Crystal  Space group  Theory  Result
double perovskite Ba₂ZnMoO₆  -  HSE12s  conventional cell volume (Z = 4) 525.3 Å³
Tl₂LaYSe₄  P2/m, monoclinic  r2SCAN+rVV10  cell volume V (8 atoms) 241.0 Å³